BiSbTe$_{5}$ (space group Cm) was studied in SCAN0 (remark: doubtful: it includes the strain energy of another functional's geometry), where its mixing energy relative to Sb$_{2}$Te$_{5}$ and Bi$_{2}$Te$_{5}$ in the C2/m structure equals 1.677 meV atom⁻¹.